cassiterite (tin dioxide) by mBEEF => cell volume V 72.92 Å³, number of formula units Z 2, volume per atom 12.15 Å³